Simulation summary

Y5CuSe4 [C2/m] by r²SCAN -> bulk resistivity times mean free path along the axis where the product is largest 48.9 ×10⁻¹⁶ Ω m²
Y2Pa3C7 [I4/mmm] by r²SCAN -> formation energy -0.46 eV per atom
Ba2GeSb4S10(101) [P42/mbc], terminated by S over a half layer of Ba, a half layer of S, a half layer of Ba, SbS, Sb and SbS by r2SCAN+rVV10 -> outward relaxation of surface S atoms relative to the slab center -0.36 Å
tellurite (TeO2), under uniaxial strain of +1.6% in the [001] direction, other dimensions fixed by HSE06+D3 -> average nearest-neighbor distance 1.892 Å, minimum distance from O to its nearest neighbors 1.889 Å, longest O bond length in the first coordination shell 2.124 Å
LiBa2GaS4(001) [P21/m], terminated by Ba over S, from the bulk band edges by r2SCAN+rVV10 -> E_vac − E_VBM 4.25 eV
Cu3PS4 [Pmn21], Li on Cu's site, site 2a at 0 0.15 0 by r2SCAN with HSE06 band edges (remark: further charges may be stable) -> transition level (-2/0) above Ev 2.02 eV, transition level (-2/0) below Ec 0.22 eV
La2Zn15Al2 [R-3m] by r²SCAN -> average Bader charge of La 1.36 e, average Bader charge of Zn -0.23 e, average Bader charge of Al 0.35 e
EuY2F8 [Cm] by r²SCAN -> energy above the ground-state hull 13 meV/atom, E_coh per atom 5.96 eV per atom, ρ_calc 5.48 g cm⁻³
LaFe2Ge2 [I4/mmm] by r²SCAN -> R(450 nm) 42 %, R(550 nm) 47 %, R(633 nm) 45 %, R(650 nm) 46 %
Li2Ba2PAs [P-6m2] by PET-OMat-S+D3(BJ) (machine-learned potential) -> formation energy -0.98 eV per atom
IrCdIn [Pmmm] by r2SCAN+rVV10 -> mean atomic volume 20.9 Å3/atom
Ba2MgZn3In4 [P-4m2] by r²SCAN -> R(450 nm) 57 %, R(550 nm) 53 %, R(633 nm) 56 %, R(650 nm) 55 %